- LaAuTe2 (Pbcm): r2SCAN+rVV10 mean on site force constant (La) 84 N/m, mean on site force constant (Au) 70 N/m, mean on site force constant (Te) 99 N/m
- P2₁/m HfS₃ (001) contacted by Fm3̄m DyH₂ (110): r2SCAN+rVV10 with HSE06 band edges (remark: this method failed a lab check: a barrier's change between two metals on one substrate; 4f levels left out) electron barrier 0.290 eV, hole barrier 1.65 eV